Calculated properties

CuAu-I InAlAs2, Al vacancy (V_Al)
functional: r2SCAN+rVV10 with HSE06 band edges
remark: further charges may be stable
zero-phonon energy for hole capture at a centre of charge 0: 0.94 eV
lattice relaxation energy for hole capture by the 0 charge state: 0.27 eV
PL peak position for radiative hole capture by the 0 charge state: 0.67 eV
luminescence band width at 300 K for capture of a hole by the defect with charge 0: 0.29 eV

HgGa4Sb4Te (space group R3m, no. 160), Te vacancy (V_Te)
functional: r2SCAN+rVV10 with HSE06 band edges
zero-phonon energy for hole capture at a centre of charge -2: 0.33 eV
lattice relaxation energy for hole capture by the -2 charge state: 0.06 eV
PL peak position for radiative hole capture by the -2 charge state: 0.27 eV
luminescence band width at 300 K for capture of a hole by the defect with charge -2: 0.13 eV

Sr2GaAlSe5 (space group Cmc21, no. 36), substitutional N on the Se site (N_Se), site 4a at 0 0.31 0.29
functional: r2SCAN+rVV10 with HSE06 band edges
E_ZPL (electron capture, initial charge 0): 1.37 eV
E_rel (e⁻ capture at q = 0): 0.69 eV
average phonon energy ⟨ħω⟩ for electron trapping at a defect of charge 0: 43 meV
classical electron capture barrier ΔEb (initial charge 0): 0.17 eV
Eem (radiative e⁻ capture, initial charge 0): 0.68 eV
emission FWHM at 300 K for electron capture in charge state 0: 0.49 eV

defect chalcopyrite zinc thiogallate, substitutional Cr on the Zn site (Cr_Zn)
functional: r2SCAN with HSE06 band edges
E_ZPL (electron capture, initial charge +1): 2.25 eV
E_rel (e⁻ capture at q = +1): 0.40 eV
average phonon energy ⟨ħω⟩ for electron trapping at a defect of charge +1: 36 meV
lower-bound Huang-Rhys factor for capture of an electron by the defect with charge +1: 11.0
classical electron capture barrier ΔEb (initial charge +1): 2.15 eV
Eem (radiative e⁻ capture, initial charge +1): 1.85 eV

Mg5Se4S (space group Immm, no. 71), Se vacancy (V_Se), site 4j at 0.5 0 0.3
functional: r2SCAN with HSE06 band edges
remark: further charges may be stable
zero-phonon energy for hole capture at a centre of charge +1: 2.00 eV
lattice relaxation energy for hole capture by the +1 charge state: 0.77 eV
average phonon energy for hole capture in charge state +1: 29 meV
lower bound on the Huang–Rhys factor S for hole capture in charge state +1: 26.6
classical barrier ΔEb for non-radiative hole capture in the +1 charge state: 0.49 eV
PL peak position for radiative hole capture by the +1 charge state: 1.23 eV

3R-gallium selenide, substitutional Cl on the Se site (Cl_Se), site 3a at 0 0 0.48
functional: r2SCAN+rVV10 with HSE06 band edges
zero-phonon energy for hole capture at a centre of charge -1: 0.98 eV
lattice relaxation energy for hole capture by the -1 charge state: 0.63 eV
average phonon energy for hole capture in charge state -1: 10 meV
lower bound on the Huang–Rhys factor S for hole capture in charge state -1: 66.3
classical barrier ΔEb for non-radiative hole capture in the -1 charge state: 0.05 eV

Hf3GeO8 (space group I-42m, no. 121), Hf vacancy (V_Hf), site 2a at 0 0 0
functional: r2SCAN with HSE06 band edges
remark: further charges may be stable
E_ZPL (electron capture, initial charge -3): 4.85 eV
E_rel (e⁻ capture at q = -3): 1.51 eV
average phonon energy ⟨ħω⟩ for electron trapping at a defect of charge -3: 51 meV
lower-bound Huang-Rhys factor for capture of an electron by the defect with charge -3: 29.7
classical electron capture barrier ΔEb (initial charge -3): 1.85 eV
Eem (radiative e⁻ capture, initial charge -3): 3.34 eV

alpha-NaFeO2-type SrHfN2, substitutional Eu on the Sr site (Eu_Sr)
functional: r2SCAN with HSE06 band edges
zero-phonon energy for hole capture at a centre of charge 0: 0.89 eV
lattice relaxation energy for hole capture by the 0 charge state: 0.31 eV
average phonon energy for hole capture in charge state 0: 36 meV
lower bound on the Huang–Rhys factor S for hole capture in charge state 0: 8.6
classical barrier ΔEb for non-radiative hole capture in the 0 charge state: 0.28 eV
PL peak position for radiative hole capture by the 0 charge state: 0.58 eV

Ti2Ir2BiAs (space group Pm), O on As's site, site 1b at 0.12 0.5 0.88
functional: r2SCAN with HSE06 band edges
remark: further charges may be stable
zero-phonon energy for hole capture at a centre of charge -2: 0.82 eV
lattice relaxation energy for hole capture by the -2 charge state: 0.31 eV
PL peak position for radiative hole capture by the -2 charge state: 0.52 eV
luminescence band width at 300 K for capture of a hole by the defect with charge -2: 0.30 eV

Zn7P10 (space group Fdd2), Si on P's site, site 16b at 0.05 0.37 0.6
functional: r2SCAN with HSE06 band edges
E_ZPL (electron capture, initial charge 0): 1.59 eV
E_rel (e⁻ capture at q = 0): 0.18 eV
average phonon energy ⟨ħω⟩ for electron trapping at a defect of charge 0: 27 meV
lower-bound Huang-Rhys factor for capture of an electron by the defect with charge 0: 6.6
classical electron capture barrier ΔEb (initial charge 0): 2.83 eV
Eem (radiative e⁻ capture, initial charge 0): 1.42 eV

RbSmO2 (space group R-3m, no. 166), substitutional N on the O site (N_O)
functional: r2SCAN with HSE06 band edges
E_ZPL (electron capture, initial charge 0): 2.55 eV
E_rel (e⁻ capture at q = 0): 1.05 eV
average phonon energy ⟨ħω⟩ for electron trapping at a defect of charge 0: 39 meV
lower-bound Huang-Rhys factor for capture of an electron by the defect with charge 0: 26.8
classical electron capture barrier ΔEb (initial charge 0): 0.53 eV
Eem (radiative e⁻ capture, initial charge 0): 1.50 eV

ilmenite-type TiSnO3 (space group R-3), interstitial Sn
functional: r2SCAN+rVV10 with HSE06 band edges
remark: further charges may be stable
zero-phonon energy for hole capture at a centre of charge +1: 1.28 eV
lattice relaxation energy for hole capture by the +1 charge state: 0.70 eV
average phonon energy for hole capture in charge state +1: 65 meV
lower bound on the Huang–Rhys factor S for hole capture in charge state +1: 10.9
classical barrier ΔEb for non-radiative hole capture in the +1 charge state: 0.12 eV
PL peak position for radiative hole capture by the +1 charge state: 0.57 eV

marcasite-type RuTe2 (space group Pnnm), Te vacancy
functional: r2SCAN with HSE06 band edges
remark: further charges may be stable
zero-phonon energy for hole capture at a centre of charge -2: 0.67 eV
lattice relaxation energy for hole capture by the -2 charge state: 0.06 eV
PL peak position for radiative hole capture by the -2 charge state: 0.61 eV
luminescence band width at 300 K for capture of a hole by the defect with charge -2: 0.13 eV

K6Na3GaSb4 (space group P63/mmc, no. 194), substitutional Mn on the Ga site (Mn_Ga)
functional: r2SCAN+rVV10 with HSE06 band edges
zero-phonon energy for hole capture at a centre of charge -1: 0.87 eV
lattice relaxation energy for hole capture by the -1 charge state: 0.28 eV
average phonon energy for hole capture in charge state -1: 17 meV
lower bound on the Huang–Rhys factor S for hole capture in charge state -1: 16.5
classical barrier ΔEb for non-radiative hole capture in the -1 charge state: 0.32 eV
PL peak position for radiative hole capture by the -1 charge state: 0.59 eV

magnesium cyanamide (space group P63/mmc, no. 194), interstitial Li atom (Li_i)
functional: r2SCAN with HSE06 band edges
remark: further charges may be stable
zero-phonon energy for hole capture at a centre of charge 0: 3.62 eV
lattice relaxation energy for hole capture by the 0 charge state: 2.00 eV
average phonon energy for hole capture in charge state 0: 100 meV
lower bound on the Huang–Rhys factor S for hole capture in charge state 0: 19.9
classical barrier ΔEb for non-radiative hole capture in the 0 charge state: 0.33 eV
PL peak position for radiative hole capture by the 0 charge state: 1.62 eV

SrTiN2 (space group P4/nmm), interstitial N
functional: r2SCAN with HSE06 band edges
E_ZPL (electron capture, initial charge +1): 1.14 eV
E_rel (e⁻ capture at q = +1): 0.59 eV
average phonon energy ⟨ħω⟩ for electron trapping at a defect of charge +1: 121 meV
lower-bound Huang-Rhys factor for capture of an electron by the defect with charge +1: 4.9
classical electron capture barrier ΔEb (initial charge +1): 0.12 eV

pyrite-type MgSe2, substitutional N on the Se site (N_Se)
functional: r2SCAN with HSE06 band edges
remark: further charges may be stable
E_ZPL (electron capture, initial charge 0): 1.94 eV
E_rel (e⁻ capture at q = 0): 0.46 eV
average phonon energy ⟨ħω⟩ for electron trapping at a defect of charge 0: 48 meV
lower-bound Huang-Rhys factor for capture of an electron by the defect with charge 0: 9.6
classical electron capture barrier ΔEb (initial charge 0): 1.18 eV
Eem (radiative e⁻ capture, initial charge 0): 1.48 eV

Mg2TeSe (space group P3m1, no. 156), native Se interstitial (Se_i)
functional: r2SCAN+rVV10 with HSE06 band edges
E_ZPL (electron capture, initial charge -1): 1.49 eV
E_rel (e⁻ capture at q = -1): 0.91 eV
average phonon energy ⟨ħω⟩ for electron trapping at a defect of charge -1: 27 meV
lower-bound Huang-Rhys factor for capture of an electron by the defect with charge -1: 33.3
classical electron capture barrier ΔEb (initial charge -1): 0.09 eV
Eem (radiative e⁻ capture, initial charge -1): 0.58 eV

2H-tungsten diselenide, substitutional C on the Se site (C_Se)
functional: DD-RSH-CAM
remark: further charges may be stable
zero-phonon energy for hole capture at a centre of charge -1: 0.93 eV
lattice relaxation energy for hole capture by the -1 charge state: 0.07 eV
PL peak position for radiative hole capture by the -1 charge state: 0.86 eV
luminescence band width at 300 K for capture of a hole by the defect with charge -1: 0.14 eV

hafnium silicate (space group I41/amd, no. 141), substitutional N on the O site (N_O)
functional: r2SCAN with HSE06 band edges
E_ZPL (electron capture, initial charge 0): 4.64 eV
E_rel (e⁻ capture at q = 0): 1.13 eV
average phonon energy ⟨ħω⟩ for electron trapping at a defect of charge 0: 70 meV
lower-bound Huang-Rhys factor for capture of an electron by the defect with charge 0: 16.2
classical electron capture barrier ΔEb (initial charge 0): 2.70 eV
Eem (radiative e⁻ capture, initial charge 0): 3.50 eV

Ga4SiO8 (space group C2/m, no. 12), native O interstitial (O_i)
functional: r2SCAN with HSE06 band edges
zero-phonon energy for hole capture at a centre of charge -1: 2.31 eV
classical barrier ΔEb for non-radiative hole capture in the -1 charge state: 0.01 eV

Ba2HfSe2S2 (space group I4/mmm), Cr on Hf's site
functional: r2SCAN+rVV10 with HSE06 band edges
remark: further charges may be stable
E_ZPL (electron capture, initial charge 0): 1.06 eV
E_rel (e⁻ capture at q = 0): 0.25 eV
average phonon energy ⟨ħω⟩ for electron trapping at a defect of charge 0: 24 meV
lower-bound Huang-Rhys factor for capture of an electron by the defect with charge 0: 10.5
classical electron capture barrier ΔEb (initial charge 0): 0.64 eV
Eem (radiative e⁻ capture, initial charge 0): 0.81 eV

Ga3O3(PO4) (space group R3m), Mg on Ga's site
functional: r2SCAN with HSE06 band edges
remark: further charges may be stable
E_ZPL (electron capture, initial charge 0): 3.56 eV
E_rel (e⁻ capture at q = 0): 1.38 eV
average phonon energy ⟨ħω⟩ for electron trapping at a defect of charge 0: 60 meV
lower-bound Huang-Rhys factor for capture of an electron by the defect with charge 0: 22.8
classical electron capture barrier ΔEb (initial charge 0): 0.87 eV
Eem (radiative e⁻ capture, initial charge 0): 2.18 eV

Cu6TaNbSe8 (space group F-43m, no. 216), interstitial H atom (H_i)
functional: r2SCAN with HSE06 band edges
E_ZPL (electron capture, initial charge +1): 1.36 eV
E_rel (e⁻ capture at q = +1): 0.61 eV
average phonon energy ⟨ħω⟩ for electron trapping at a defect of charge +1: 35 meV
lower-bound Huang-Rhys factor for capture of an electron by the defect with charge +1: 17.5
classical electron capture barrier ΔEb (initial charge +1): 0.23 eV
Eem (radiative e⁻ capture, initial charge +1): 0.75 eV

ZnZrNb2O8 (space group P2, no. 3), substitutional Li on the Zn site (Li_Zn)
functional: r2SCAN with HSE06 band edges
E_ZPL (electron capture, initial charge 0): 3.91 eV
E_rel (e⁻ capture at q = 0): 1.07 eV
average phonon energy ⟨ħω⟩ for electron trapping at a defect of charge 0: 61 meV
lower-bound Huang-Rhys factor for capture of an electron by the defect with charge 0: 17.5
classical electron capture barrier ΔEb (initial charge 0): 1.88 eV
Eem (radiative e⁻ capture, initial charge 0): 2.84 eV

zincblende zinc sulfide (space group F-43m, no. 216), substitutional C on the S site (C_S)
functional: DD-RSH-CAM
remark: further charges may be stable
E_ZPL (electron capture, initial charge 0): 2.47 eV
E_rel (e⁻ capture at q = 0): 0.76 eV
average phonon energy ⟨ħω⟩ for electron trapping at a defect of charge 0: 24 meV
lower-bound Huang-Rhys factor for capture of an electron by the defect with charge 0: 31.9
classical electron capture barrier ΔEb (initial charge 0): 0.96 eV
Eem (radiative e⁻ capture, initial charge 0): 1.71 eV

rhombohedral β-copper(I) thiocyanate, substitutional Si on the N site (Si_N)
functional: r2SCAN with HSE06 band edges
E_ZPL (electron capture, initial charge 0): 2.01 eV
E_rel (e⁻ capture at q = 0): 0.41 eV
average phonon energy ⟨ħω⟩ for electron trapping at a defect of charge 0: 70 meV
lower-bound Huang-Rhys factor for capture of an electron by the defect with charge 0: 5.8
classical electron capture barrier ΔEb (initial charge 0): 1.58 eV
Eem (radiative e⁻ capture, initial charge 0): 1.60 eV

Ti2O(PO4)2 (space group P-1, no. 2), substitutional F on the O site (F_O), site 2i at 0.25 1.0 0.11
functional: r2SCAN with HSE06 band edges
remark: further charges may be stable
zero-phonon energy for hole capture at a centre of charge 0: 3.48 eV
lattice relaxation energy for hole capture by the 0 charge state: 1.00 eV
average phonon energy for hole capture in charge state 0: 106 meV
lower bound on the Huang–Rhys factor S for hole capture in charge state 0: 9.4
classical barrier ΔEb for non-radiative hole capture in the 0 charge state: 1.54 eV
PL peak position for radiative hole capture by the 0 charge state: 2.48 eV

Mg6TiO8 (space group Fm-3m, no. 225), native Mg interstitial (Mg_i)
functional: r2SCAN with HSE06 band edges
remark: further charges may be stable
zero-phonon energy for hole capture at a centre of charge +1: 3.79 eV
lattice relaxation energy for hole capture by the +1 charge state: 0.97 eV
average phonon energy for hole capture in charge state +1: 77 meV
lower bound on the Huang–Rhys factor S for hole capture in charge state +1: 12.5
classical barrier ΔEb for non-radiative hole capture in the +1 charge state: 2.05 eV
PL peak position for radiative hole capture by the +1 charge state: 2.82 eV

Sr6CaHf(BO3)6 (space group R-3, no. 148), substitutional F on the O site (F_O), site 18f at 0.01 0.26 0.19
functional: r2SCAN with HSE06 band edges
remark: further charges may be stable
zero-phonon energy for hole capture at a centre of charge -1: 4.59 eV
lattice relaxation energy for hole capture by the -1 charge state: 2.42 eV
average phonon energy for hole capture in charge state -1: 75 meV
classical barrier ΔEb for non-radiative hole capture in the -1 charge state: 0.49 eV
PL peak position for radiative hole capture by the -1 charge state: 2.17 eV
luminescence band width at 300 K for capture of a hole by the defect with charge -1: 1.06 eV

Ba4SeS3 (space group Cmmm, no. 65), S vacancy (V_S), site 4e at 0.25 0.25 0
functional: r2SCAN+rVV10 with HSE06 band edges
remark: further charges may be stable
zero-phonon energy for hole capture at a centre of charge +1: 1.70 eV
average phonon energy for hole capture in charge state +1: 17 meV

In(SeO3)(OH) (space group P-1), interstitial H
functional: r2SCAN with HSE06 band edges
zero-phonon energy for hole capture at a centre of charge 0: 3.10 eV
lattice relaxation energy for hole capture by the 0 charge state: 1.85 eV
average phonon energy for hole capture in charge state 0: 49 meV
lower bound on the Huang–Rhys factor S for hole capture in charge state 0: 37.5
classical barrier ΔEb for non-radiative hole capture in the 0 charge state: 0.21 eV
PL peak position for radiative hole capture by the 0 charge state: 1.24 eV